crystal & symmetry & system & theory & remark & result \\
\hline
Y2SnTe4 & P1 & Cm order & PET-OMAD-S (machine-learned potential) & - & energy relative to the C2/m order -0.960 meV/atom \\
Fm-3m VN(100) on P42/m PdS(001) & - & - & r²SCAN+rVV10 & this method failed a lab check: work of separation & work of separation 1.40 J/m² \\
Ni(001) on MgO(001) (rock salt structure) & - & - & r²SCAN+rVV10 & - & spacing 2.35 Å \\
monoclinic K$_{2}$SrI$_{2}$Br$_{2}$ & No. 12 & - & r²SCAN+rVV10 & - & volume 37.5 Å³/atom \\
TaMnRuPt & Pmmm & - & r2SCAN & - & electrons per atom (filled shells, Pt 5d) 8.9; band centre from the Fermi level (filled shells, Pt 5d) -4.47 eV \\
orthorhombic Mg$_{2}$MnNpO$_{8}$ & No. 65 & - & r2SCAN & - & energy above hull 146 meV/atom; cohesive energy 5.21 eV/atom; density 5.86 g/cm³; formation energy with spin-orbit coupling -2.431 eV/atom \\
rhombohedral La$_{6}$RuIr$_{2}$Pd & No. 146 & - & r2SCAN & - & wavelength (dip in reflectance) 560 nm; reflectance (dip in reflectance) 48 % \\
trigonal SrAu$_{2}$Te$_{2}$ & No. 164 & - & r²SCAN+rVV10 & - & computed band gap 0.00 eV \\